DFT results

Crystal & Symmetry & Method & Result \\
\hline
CdIBr & Pmc21 & HSE06+D3 & conventional cell volume 215.6 Å³; number of formula units Z 2 \\
AuAgPd2In2 & Cm & r2SCAN & unit cell volume (12 atoms) 210.6 Å³ \\
Li4MoCo3P4 & Amm2 & MACE-MPA-0 (machine-learned potential) & unit cell volume (Z = 2) 337.3 Å³ \\
In7N2PAs4 & Imm2 & GFN1-xTB (tight binding) & volume of the conventional unit cell 669.9 Å³; number of formula units Z 2; volume per atom 23.92 Å³ \\
ScHfTaNbC4 & P2/m & r2SCAN & unit cell volume (8 atoms) 93.92 Å³ \\
Cd4MgSeTe4 & R3m & HSE06 & unit cell volume (hexagonal axes) 1011 Å³; number of atoms in the cell 30 \\
caesium hexafluoroplatinate(IV) & Fm-3m & PBEsol & unit-cell volume 721.9 Å³; number of atoms in the cell 36 \\
Sc2Cu2Zn15 & R-3m & r2SCAN & cell volume V (hexagonal axes) 835.1 Å³; number of formula units Z 3; volume per atom 14.65 Å³ \\
Ba2HfZrO6 & Fm-3m & SevenNet-0 (machine-learned potential) & volume of the conventional unit cell 604.5 Å³; number of formula units Z 4 \\
calcium metastannate & R-3 & MACE-MPA-0 (machine-learned potential) & unit-cell volume (hexagonal axes) 415.6 Å³; number of atoms in the cell 30 \\
Cs3Ag3P2 & R-3m & HSE06 & cell volume (hexagonal axes, 24 atoms) 781.7 Å³; volume per atom 32.57 Å³ \\
Hf3Zn2Ga & P4/mmm & HSE06 & volume of the conventional unit cell (6 atoms) 108.8 Å³ \\